First-principles data

DFT-r2SCAN gives Zr6CuPb (No. 225) a magnetic moment per formula unit of 0.00 μB.
DFT-r2SCAN predicts that CsBaAl2Si2 (No. 164) has a net moment of 0.00 μB/formula unit.